PBEsol predicts that SrAuO$_{2}$ (space group Cmmm) has a formation energy per atom of -1.53 eV atom⁻¹.

r²SCAN predicts that RbLi₂CuS₂ (space group I4/mmm, No. 139) has a formation energy per atom of -1.16 eV atom⁻¹.

r²SCAN predicts that Y$_{2}$HfRh$_{5}$B$_{2}$ (space group P4/mbm) has a formation energy per atom of -0.89 eV atom⁻¹.

SevenNet-l3i5 (machine-learned potential) predicts that Cs2Sn2Br2Cl3I (space group Amm2) has a formation energy per atom of -1.37 eV atom⁻¹.

r²SCAN gives Mn2Pd6Ag (space group C2/m) a formation energy per atom of -0.30 eV atom⁻¹.

r²SCAN predicts that CuScSiS$_{4}$ (space group I$\bar{4}$) has a formation energy per atom of -1.08 eV atom⁻¹.

PBE+D3 predicts that Re$_{4}$Si$_{7}$ (space group Cm) has a formation energy per atom of -0.51 eV atom⁻¹.

r²SCAN gives BaCa2Ge4 (space group Immm) a formation energy per atom of -0.66 eV atom⁻¹.